DFT results

According to GGA-PBEsol, LiAlSi [F-43m] has a cell volume V (Z = 4) of 206.8 Å³ and a volume per atom of 17.23 Å³.
At the GGA-PBEsol level, Y3PtNi2 [P4/mmm] shows a cell volume V (6 atoms) of 115.5 Å³ and a volume per atom of 19.25 Å³.
According to r2SCANh, SrZn15S16 [P3m1] has a cell volume V of 653.4 Å³ and a number of atoms in the cell of 32.
At the r²SCAN level, LaAsO3 [R3m] shows a cell volume V (hexagonal axes, 15 atoms) of 300.5 Å³ and a volume per atom of 20.03 Å³.
According to MACE-MPA-0 (machine-learned potential), Hg4PbSe2Te3 [R3m] has a cell volume V (hexagonal axes) of 1105 Å³ and a number of atoms in the cell of 30.
At the HSE level, ZrIrAl [Pnma] shows a cell volume V (12 atoms) of 206.6 Å³.
At the PET-OMAD-S+D3(BJ) (machine-learned potential) level, IF3 [Cmc2_1] (remark: doubtful: it relaxed to a cell whose proportions differ from the given one's by over 8%) shows a cell volume V of 268.7 Å³ and a number of formula units Z of 4.
At the r²SCAN level, Os2TaAl [Fm-3m] shows a cell volume V of 237.0 Å³ and a number of atoms in the cell of 16.
At the GGA-PBEsol level, tetragonal PbTiO3 [P4mm] shows a cell volume V (5 atoms) of 63.21 Å³.
According to GGA-PBEsol, VMnAl [I4mm] has a cell volume V (Z = 2) of 74.72 Å³.
At the GGA-PBE level, NaCl-type LaS shows a cell volume V of 203.5 Å³ and a number of formula units Z of 4.
At the r2SCAN+rVV10 level, Y3Bi4O8Cl5 [P4mm] shows a cell volume V (20 atoms) of 341.6 Å³.